First-principles data

Q: What does a learned potential, harmonic, at constant volume, on a structure that the potential relaxed and DFT didn't give for SrPtSb-type BaPtAs?
A: The MLIP harmonic CV(298 K) is 72.9 J/(mol K).

Q: What does a learned potential, harmonic, at constant volume, on a structure that the potential relaxed and DFT didn't give for NiIr2Be3 (Cmcm) (element: Ni)?
A: The MLIP harmonic CV(298 K) is 120.6 J/(mol K).